- BaAgF4 (Cmcm): r²SCAN elastic stiffness C11 104 GPa, elastic stiffness C12 17.8 GPa, elastic stiffness C13 51.5 GPa, elastic stiffness C22 31.9 GPa, elastic stiffness C23 29.6 GPa, elastic stiffness C33 76.6 GPa
- In$_{2}$ON (P4/mmm): r²SCAN mass per unit volume 7.85 g/cm3, energy above the convex hull of competing phases 400 meV atom⁻¹, atomisation energy per atom 3.53 eV per atom, DOS(E$_{F}$) 0.26 per eV per atom